Q: What does r2SCAN give for EuOsIrSi$_2$ in I$\bar{4}$m2, #119?
A: The spontaneous magnetization is 0.92 T and the DOS spin polarization at E$_F$ is 39 %.

Q: What does HSE06 give for the $\mathrm{Hf_{Al}}$ defect in corundum (Al$_2$O$_3$) (remark: further charges may be stable)?
A: The zero-phonon line (ZPL) for hole capture at q = 0 is 6.80 eV, the reorganization energy for hole capture by the q = 0 defect is 1.07 eV, the mean energy of the phonons coupled to hole capture by a centre of charge 0 is 91 meV, the Huang–Rhys factor (lower bound) for hole capture in the 0 charge state is 11.8, the classical barrier height E$_b$ for nonradiative h⁺ capture at q = 0 is 7.71 eV and the PL peak position for radiative hole capture by the 0 charge state is 5.74 eV.